Formula, Symmetry, Method, Cell volume (Z = 2) [Å³]
F2 Ge1 K2 O2, No. 139, r²SCAN+rVV10, 184.2